DFT results

MnCo2Al4 (R-3m, no. 166) / r2SCAN meta-GGA / Mn 3d PDOS per atom integrated over occupied states: 5.8 / manganese 3d band centre (filled states only, Fermi level at zero): -2.84 eV / Co 3d PDOS per atom integrated over occupied states: 8.1 / cobalt 3d band centre (filled states only, Fermi level at zero): -1.63 eV / Al 3p PDOS per atom integrated over occupied states: 2.3 / aluminum 3p band centre (filled states only, Fermi level at zero): -3.71 eV